DFT results

[r2SCAN] intermetallic Ti2VAl3 [Cmmm, No. 65], (110) facet, terminated by a half-occupied layer of V over Al: moment within spheres of topmost atoms (V) = 2.40 μB